Formula; Symmetry; Functional; Result
cubic La6Al2O; Fm-3m; r2SCAN; "conventional cell volume 1035 Å³; number of formula units Z 4"
orthorhombic TaTiN2; Pmn2_1; PET-MAD-S 1.6 (machine-learned potential); unit cell volume (Z = 2) 98.84 Å³
trigonal Cs3FI2; P-3m1; BLYP; "unit-cell volume 308.1 Å³; number of atoms in the cell 6"
tetragonal CoRh; P4/nmm; PBEsol; "unit cell volume (Z = 2) 48.13 Å³; volume per atom 12.03 Å³"